DFT results

formula & space group & functional & result \\
\hline
Pd₈AgGa₂ & C2/m, no. 12 & DFT-r2SCAN & mean Bader charge on palladium atoms -0.20 e; mean Bader charge on silver atoms 0.12 e; mean Bader charge on gallium atoms 0.73 e \\
YbGa₅ & I4/mmm, no. 139 & DFT-r2SCAN & mean Bader charge on ytterbium atoms 1.38 e; mean Bader charge on gallium atoms -0.28 e \\
RbAuThTe3 & Cmcm & r2SCAN+rVV10 & mean Bader charge on rubidium atoms 0.80 e; mean Bader charge on gold atoms -0.42 e; mean Bader charge on thorium atoms 2.05 e; mean Bader charge on tellurium atoms -0.81 e \\
RaHf(AsO₄)₂ & C2/m, no. 12 & DFT-r2SCAN & mean Bader charge on radium atoms 1.75 e; mean Bader charge on hafnium atoms 2.81 e; mean Bader charge on arsenic atoms 2.87 e; mean Bader charge on oxygen atoms -1.29 e \\
V₄W₂C₃As₃ & C2/c, no. 15 & DFT-r2SCAN & mean Bader charge on vanadium atoms 1.34 e; mean Bader charge on tungsten atoms 1.28 e; mean Bader charge on carbon atoms -1.73 e; mean Bader charge on arsenic atoms -0.91 e \\
Zr₆SiBi₂ & P6̄2m, no. 189 & DFT-r2SCAN & mean Bader charge on zirconium atoms 0.96 e; mean Bader charge on silicon atoms -2.27 e; mean Bader charge on bismuth atoms -1.73 e \\
LaGaO₂S & P4mm, no. 99 & DFT-r2SCAN & mean Bader charge on lanthanum atoms 2.06 e; mean Bader charge on gallium atoms 1.82 e; mean Bader charge on oxygen atoms -1.33 e; mean Bader charge on sulfur atoms -1.21 e \\
Na₂LaYTe₄ & P2/m, no. 10 & r2SCAN+rVV10 & mean Bader charge on sodium atoms 0.86 e; mean Bader charge on lanthanum atoms 1.74 e; mean Bader charge on yttrium atoms 1.89 e; mean Bader charge on tellurium atoms -1.34 e \\
Ru5Al4Sn & P4/mmm & DFT-r2SCAN & mean Bader charge on ruthenium atoms -1.77 e; mean Bader charge on aluminum atoms 2.03 e; mean Bader charge on tin atoms 0.70 e \\
PbAm₃I₈ & P3m1, no. 156 & r2SCAN+rVV10 & mean Bader charge on lead atoms 1.00 e; mean Bader charge on americium atoms 1.39 e; mean Bader charge on iodine atoms -0.65 e \\
CrSiS₃ & R3̄, no. 148 & r2SCAN+rVV10 & mean Bader charge on chromium atoms 1.40 e; mean Bader charge on silicon atoms 1.99 e; mean Bader charge on sulfur atoms -1.13 e \\
MnPd₄Al & Cmmm, no. 65 & DFT-r2SCAN & mean Bader charge on manganese atoms 0.90 e; mean Bader charge on palladium atoms -0.69 e; mean Bader charge on aluminum atoms 1.87 e \\
BaV₂F₇ & P2₁/c, no. 14 & r2SCAN+U & mean Bader charge on barium atoms 1.77 e; mean Bader charge on vanadium atoms 1.88 e; mean Bader charge on fluorine atoms -0.79 e \\
PuBO₃ & P2₁/m, no. 11 & r2SCAN+U & mean Bader charge on plutonium atoms 2.23 e; mean Bader charge on boron atoms 2.40 e; mean Bader charge on oxygen atoms -1.54 e \\
Sr₃Pd₇Au₂ & R3̄m, no. 166 & DFT-r2SCAN & mean Bader charge on strontium atoms 1.38 e; mean Bader charge on palladium atoms -0.47 e; mean Bader charge on gold atoms -0.43 e \\
ZnTeI & C2/m, no. 12 & r2SCAN+rVV10 & mean Bader charge on zinc atoms 0.68 e; mean Bader charge on tellurium atoms -0.24 e; mean Bader charge on iodine atoms -0.44 e \\
MgBeSi₂As₄ & I4̄, no. 82 & DFT-r2SCAN & mean Bader charge on magnesium atoms 1.59 e; mean Bader charge on beryllium atoms 1.57 e; mean Bader charge on silicon atoms 1.29 e; mean Bader charge on arsenic atoms -1.44 e \\
BaPb3-type yttrium trialuminide & - & DFT-r2SCAN & mean Bader charge on yttrium atoms 1.37 e; mean Bader charge on aluminum atoms -0.46 e \\
Eu2O2(CO3) & Cmcm & DFT-r2SCAN & mean Bader charge on europium atoms 2.11 e; mean Bader charge on carbon atoms 2.37 e; mean Bader charge on oxygen atoms -1.32 e \\
MoMnSi & P6̄2m, no. 189 & DFT-r2SCAN & mean Bader charge on molybdenum atoms 0.37 e; mean Bader charge on manganese atoms 0.34 e; mean Bader charge on silicon atoms -0.71 e \\
La₂Ni₄AlGe₃ & P4̄m2, no. 115 & DFT-r2SCAN & mean Bader charge on lanthanum atoms 1.52 e; mean Bader charge on nickel atoms -0.74 e; mean Bader charge on aluminum atoms 1.35 e; mean Bader charge on germanium atoms -0.48 e \\
C12H12Cl2CuN4O10 & P-1 & r2SCAN+rVV10 & mean Bader charge on copper atoms 1.21 e; mean Bader charge on carbon atoms 0.43 e; mean Bader charge on oxygen atoms -1.08 e; mean Bader charge on nitrogen atoms -1.32 e; mean Bader charge on hydrogen atoms 0.26 e; mean Bader charge on chlorine atoms 3.31 e \\
K₂TlSeS & P2₁/m, no. 11 & r2SCAN+rVV10 & mean Bader charge on potassium atoms 0.81 e; mean Bader charge on thallium atoms 0.48 e; mean Bader charge on selenium atoms -0.88 e; mean Bader charge on sulfur atoms -1.22 e \\
Cs₂AuIF₈ & Immm, no. 71 & DFT-r2SCAN & mean Bader charge on cesium atoms 0.95 e; mean Bader charge on gold atoms 1.53 e; mean Bader charge on iodine atoms 1.91 e; mean Bader charge on fluorine atoms -0.67 e \\
KBa₄(BO₃)₃ & Ama2, no. 40 & DFT-r2SCAN & mean Bader charge on potassium atoms 0.86 e; mean Bader charge on barium atoms 1.60 e; mean Bader charge on boron atoms 2.38 e; mean Bader charge on oxygen atoms -1.60 e \\
Mg₃ZrCo₈ & P3m1, no. 156 & DFT-r2SCAN & mean Bader charge on magnesium atoms 1.57 e; mean Bader charge on zirconium atoms 1.41 e; mean Bader charge on cobalt atoms -0.77 e \\
LuIn(BO3)2 & R-3 & DFT-r2SCAN & mean Bader charge on lutetium atoms 2.30 e; mean Bader charge on indium atoms 2.06 e; mean Bader charge on boron atoms 2.42 e; mean Bader charge on oxygen atoms -1.53 e \\
Nb8Mo & I4/mmm & DFT-r2SCAN & mean Bader charge on niobium atoms 0.09 e; mean Bader charge on molybdenum atoms -0.69 e \\
Ba₅Rh₃ & P6₃/mcm, no. 193 & DFT-r2SCAN & mean Bader charge on barium atoms 0.98 e; mean Bader charge on rhodium atoms -1.63 e \\
GaMo₃Te₃ & P6₃/m, no. 176 & r2SCAN+rVV10 & mean Bader charge on gallium atoms 0.50 e; mean Bader charge on molybdenum atoms 0.46 e; mean Bader charge on tellurium atoms -0.63 e \\
KAgTeBr6 & P312 & r2SCAN+rVV10 & mean Bader charge on potassium atoms 0.85 e; mean Bader charge on silver atoms 0.54 e; mean Bader charge on tellurium atoms 1.45 e; mean Bader charge on bromine atoms -0.48 e \\
RuOF2 & P21/c & DFT-r2SCAN & mean Bader charge on ruthenium atoms 1.98 e; mean Bader charge on oxygen atoms -0.75 e; mean Bader charge on fluorine atoms -0.62 e \\